Calculated properties

## rhenium germanide (ReGe₂) in C2/m, No. 12
r²SCAN results
magnetic moment: 0.00 μB per formula unit

## Ba3CrNiO6 in R-3c
r²SCAN results
magnetic moment: 0.00 μB per formula unit

## yttrium boride (Y₃B₂) in P2₁/m, No. 11
r²SCAN results
remark: the magnetic order is undecided
magnetic moment: 1.08 μB per formula unit

## MnSiSb₂ in P3m1, No. 156
PBEsol results
remark: another spin order may be lower
magnetic moment: 3.54 μB per formula unit

## barium manganese oxide (BaMnO₂) in P3₁21, No. 152
PBEsol results
remark: other calculations of this phase find no net moment
magnetic moment: 4.94 μB per formula unit

## MgTlBi in Pnma
r²SCAN results
magnetic moment: 0.00 μB per formula unit

## cerium silver protactinium oxide (CeAgPa₂O₈) in F222, No. 22
r²SCAN results
magnetic moment: 0.00 μB per formula unit

## FeCoMn₂ intermetallic in F4̄3m, No. 216
PBE results
magnetic moment: 6.83 μB per formula unit

## CsReBr₂Cl₂ in C2/c, No. 15
r2SCAN+rVV10 results
magnetic moment: 0.00 μB per formula unit

## terbium magnesium sulfide (Tb₂MgS₄) in I4̄2d, No. 122
r²SCAN results
remark: 4f moments left out
magnetic moment: 0.00 μB per formula unit

## Nb₉O₂₁(PO₄) in C2, No. 5
r²SCAN results
magnetic moment: 0.00 μB per formula unit

## Cd₂Sn₂GeTe₃Se₂ in R3m, No. 160
r²SCAN results
magnetic moment: 0.00 μB per formula unit

## Zr₂TaNb₂Mn₆Fe₂Al₂ in I4̄, No. 82
r²SCAN results
magnetic moment: 0.00 μB per formula unit

## zirconium niobium carbide (ZrNbC₂) in P6₃/mmc, No. 194
PBEsol results
magnetic moment: 0.00 μB per formula unit

## lanthanum iron nitride (LaFeN₂) in I4̄2d, No. 122
r²SCAN results
magnetic moment: 0.00 μB per formula unit

## CrFeNi₂ intermetallic in I4/mmm, No. 139
r²SCAN results
remark: the magnetic order is undecided
magnetic moment: 0.00 μB per formula unit